HfCu₅Au₄ (C2/m, No. 12) | DFT-r2SCAN | formation enthalpy: -0.2 eV/atom
Fe13Ge2 (P-1) | DFT-PBEsol | calculated bandgap: 0.0 eV
AgGa₅Se₈ (C2, No. 5) | DFT-r2SCAN | out-of-plane (⊥ ab) electron effective mass m*: 0.15 m₀ | me*[100]: 0.20 m₀ | me* along b: 0.22 m₀
AgCuAl (Ama2) | WC (remark: doubtful: it includes the strain energy of another functional's geometry) | formation enthalpy: -0.1 eV/atom
Sr₃Mn₂FeO₉ (P3̄m1, No. 164), T = 300 K | r²SCAN+U (remark: metallic, and in good metals electrons carry most of the heat; the lattice part leaves out scattering by electrons, so may be too high) | κL,a: 6.1 W/m-K | b-axis lattice thermal conductivity: 6.1 W/m-K | phonon thermal conductivity parallel to c: 5.6 W/m-K
Co₃Ag₆Sn₂Bi (P3m1, No. 156) | r²SCAN+rVV10 (remark: doubtful) | magnetization M: 0.3 μB per atom
orthorhombic silicon diselenide, As_Si defect | DFT-HSE06 | ZPL (h⁺ capture at q = -1): 1.55 eV | structural relaxation energy after a defect of charge -1 captures a hole: 0.45 eV | average phonon energy for hole capture in charge state -1: 24 meV | classical activation barrier to radiationless hole capture at a centre of charge -1: 0.68 eV | photoluminescence peak energy for radiative recombination of a valence-band hole with the defect in charge state -1: 1.10 eV | 300 K emission peak width (FWHM) for capture of a VBM hole by the -1 charge state: 0.37 eV
SrMg₂Si₂ (P2₁/m, No. 11) | DFT-r2SCAN | ε2 at 0.5 eV excluding the intraband (Drude) term: 28 | ε2 at 0.75 eV excluding the intraband (Drude) term: 11 | ε2 at 1 eV excluding the intraband (Drude) term: 7.4 | ε2 at 1.25 eV excluding the intraband (Drude) term: 5.8 | ε2 at 1.5 eV excluding the intraband (Drude) term: 6.9 | ε2 at 2 eV excluding the intraband (Drude) term: 13